crystal & symmetry & theory & remark & volume [Å³ per atom] \\
\hline
Li2Mg2S3 & Imm2 & HSE06+D3 & - & 18.9 \\
La$_{2}$IrGa$_{7}$ & P-4m2 & r2SCAN & - & 19.7 \\
Pd$_{6}$AgAu$_{3}$ & P2$_{1}$/m & r2SCAN & - & 15.9 \\
AgGa2AsS2 & I-4m2 & LDA & - & 21.2 \\
ordered V$_{3}$Sn$_{0.5}$Ge$_{0.5}$ & Pm-3 & HISS & - & 13.8 \\
La$_{2}$Pd$_{4}$As$_{3}$Sb & P-4m2 & PET-OMat-S (machine-learned potential) & - & 20.8 \\
LiMg$_{2}$Be$_{8}$AlN$_{8}$ & C2/m & HSE06 & - & 7.2 \\
In2BiSb & P21/m & r2SCAN & doubtful: it relaxed to a cell whose proportions differ from the given one's by over 8% & 30.9 \\